compound  space group  system  method  remark  result
CaLaSb4  Cmmm  121Sb Mössbauer spectrum  r²SCAN+rVV10  -  isomer shift (IS) at the Sb site relative to InSb -1.09 mm/s; Sb quadrupole coupling constant 18.14 mm/s; electric field gradient (EFG) V_zz at antimony nuclei -41.4 ×10²¹ V/m²; η_Q(Sb) 0.05
B4Ni  Cm, no. 8  -  r²SCAN  -  single-crystal elastic constant C44 140 GPa; single-crystal elastic constant C55 37.8 GPa; single-crystal elastic constant C66 161 GPa; single-crystal elastic constant C15 27.0 GPa; single-crystal elastic constant C25 20.3 GPa; single-crystal elastic constant C35 88.0 GPa
AsCs3O3  P213, no. 198  -  r²SCAN+rVV10  -  mean Bader basin volume V_Bader of Cs 34.6 Å3; mean Bader basin volume V_Bader of As 22.5 Å3; mean Bader basin volume V_Bader of O 16.8 Å3
HfN4Zr2 (0 0 1) surface  Cmcm, no. 63  -  the study of adsorption in HSE06+D4 (starting from r²SCAN's structures)  at this coverage  H adsorption energy (HSE06+D4) -1.28 eV
AlCu6Sc2  P-3m1, no. 164  -  r²SCAN  -  optical reflectivity R at 450 nm 45 %; optical reflectivity R at 550 nm 61 %; optical reflectivity R at 633 nm 72 %; optical reflectivity R at 650 nm 73 %
Cu4La  I4/mmm, no. 139  -  r²SCAN  -  mean Bader basin volume V_Bader of La 21.6 Å3; mean Bader basin volume V_Bader of Cu 15.9 Å3
Ni3RhY2  R-3m, no. 166  -  r²SCAN  -  interband part of Im ε(ω) at a photon energy of 3 eV 14; interband part of Im ε(ω) at a photon energy of 5 eV 7.8
AsFMnSr  P4/nmm, no. 129  300 K  r²SCAN  -  phonon frequency below which 50% of the heat is carried for a grain size of 100 nm 80 cm-1; phonon frequency below which 90% of the heat is carried for a grain size of 100 nm 191 cm-1
As2Sc6Se3Te  C2/m, no. 12  -  r²SCAN  metallic, and in good metals electrons carry most of the heat  ratio of bulk to shear moduli (K/G) 1.60; longitudinal speed of sound 5.40 km/s; shear wave velocity 3.15 km/s; Debye-averaged speed of sound 3.50 km/s; θ_D 375 K; glass limit of κ_lat 0.85 W/(m·K)
Mg6NiFeO8  Pmmm  -  r²SCAN+U shifted to the HSE06 gap  -  static refractive index n(0) 1.83; ε_∞ 3.37; refractive index at 589 nm 1.87; long-wavelength birefringence 0.008; Δn at 589 nm 0.012; Abbe's number 35
RhO2 contact on InGaAs2(001)  -  -  r²SCAN  -  interface energy per unit area -1.95 J/m²
Al5As4GaP2  P3m1, no. 156  neutral vacancy on the Al sublattice (site 2 of 5), relative to the pure elements, supercell of 48 atoms  HSE  doubtful: it includes the strain energy of another functional's geometry  E_form 4.71 eV
B3InN3Sb2ScTe6  P3, no. 143  -  rev-vdW-DF2  -  volume 25.0 A^3/atom
CaCuSSe2Y  Cmcm, no. 63  -  HSE06+SOC  -  ratio of electrical conductivity to relaxation time at 900 K without doping 5.4e-05 ×10¹⁸ per Ω m s
monoclinic ZrO2  P21/c  Cl on O's site next to Ge on Zr's site  PBE0  Cl_O–Ge_Zr(+5) may not be converged; the host may rearrange around Cl_O–Ge_Zr(+5)  transition level ε(+/5+) measured from the VBM 0.78 eV
CaAl2Si2-type BaMg2As2  P-3m1  (0001) surface, ending in half a plane of Ba over As  r²SCAN+rVV10  The ionisation energy lies outside the usual range, so it may be wrong  γ_surf 1.00 J/m²
Ba3CaN6Tc2  P-3m1, no. 164  -  r²SCAN shifted to the HSE06 gap  -  static refractive index n(0) 2.40; ε_∞ 5.77; refractive index at 589 nm 2.62; long-wavelength birefringence 0.172; Δn at 589 nm 0.173; direct absorption onset at α = 1 μm⁻¹ 2.38 eV
Sr3TiTaO7  Imm2  -  r²SCAN+U  -  electric field gradient (EFG) V_zz at titanium nuclei -4.02 ×10²¹ V/m²; η_Q(Ti) 0.52; magnitude of C_Q(Ti) 24.0 MHz; frequency of the uppermost Ti NQR line 5.00 MHz; electric field gradient (EFG) V_zz at tantalum nuclei -5.21 ×10²¹ V/m²; η_Q(Ta) 0.69
Hf7N16Sr8Zr  C2/m, no. 12  -  r²SCANh  -  net spin moment 0.00 μB/atom
Ca2MgO6Rh  C2/m, no. 12  -  r²SCAN  -  hole effective mass at 24° from [101] 1.9 m₀; m*_h,b 3.5 m₀; hole effective mass at 10° from [10−1] 5.8 m₀
RbDyW2O8  P-3m1  -  r²SCAN shifted to the HSE06 gap  -  real part of the refractive index at 589 nm with the electric field perpendicular to c 1.73; c-axis refractive index at 589 nm 1.78
GaNi2PtSc4  R-3m, no. 166  -  GGA-PBEsol  -  bulk modulus 118 GPa
Ba8Br4NP3  R-3m, no. 166  -  r²SCAN+rVV10  -  mean Bader basin volume V_Bader of Ba 29.5 Å3; mean Bader basin volume V_Bader of P 41.6 Å3; mean Bader basin volume V_Bader of N 26.0 Å3; mean Bader basin volume V_Bader of Br 43.1 Å3
CdZn2S3  Cc  S vacancy, site 4a at 0.14 0.26 0.87  r²SCAN with HSE06 band edges  further charges may be stable  zero-phonon line (ZPL) for electron capture at q = +1 1.58 eV; lattice relaxation energy for electron capture by the +1 charge state 1.09 eV; average vibrational quantum for electron capture by a centre of charge +1 13 meV; Huang–Rhys factor S (lower bound, electron capture, q = +1) 84.7; classical energy barrier to non-radiative electron capture by the defect in charge state +1 0.06 eV
In2La3Pd3Sn  Amm2, no. 38  -  r²SCAN  -  bare intraband plasma frequency ħω_p 3.07 eV; lowest unscreened intraband plasma energy over electric-field directions 2.60 eV; lowest-energy plasmon 12.04 eV; solar absorptivity of the opaque material 45 %; luminous transmittance of a 10 nm thick film 25 %; spectral width of the hyperbolic regime 0.00 eV
CaAg2Zn  Pnma  -  r²SCAN  -  calculated E_g 0.00 eV
CdCuGaS3  Cm, no. 8  Cd-on-Cu antisite defect  r²SCAN with HSE06 band edges  -  transition level ε(0/+) measured from the VBM 1.39 eV; donor ionization energy (0/+) 0.02 eV
As2AuCa2Cu  P-6m2, no. 187  -  r²SCAN  -  lightness in the CIE L*a*b* color space 75; color coordinate a* -1; CIELAB b* 2; CIELAB chroma C* 2
SrCu3  R-3m  (11-20) surface, 6.2 Å film  HSE  -  work function Φ 3.39 eV
CH3Cl  Cmc21  at 1.5 GPa  HSE06+BSE  -  E_b (lowest direct exciton) 2.486 eV; lowest optically allowed excitonic transition energy 6.358 eV; index of refraction at 589 nm (excitons included) 1.760
RbNaAs2O6  C2/c  -  r²SCAN shifted to the HSE06 gap  -  static refractive index n(0) 1.63; ε_∞ 2.67; refractive index at 589 nm 1.65; long-wavelength birefringence 0.062; Δn at 589 nm 0.063; Abbe's number 46
HfSi2 contact on AlGaAs2(001)  -  -  r²SCAN with HSE06 band edges  this method failed a lab check: a barrier's change between two contacts on one III–V crystal; this method failed a lab check: a barrier's change between two nitrides or other such compounds on Si or Ge  electron Schottky barrier 1.01 eV; hole Schottky barrier 0.731 eV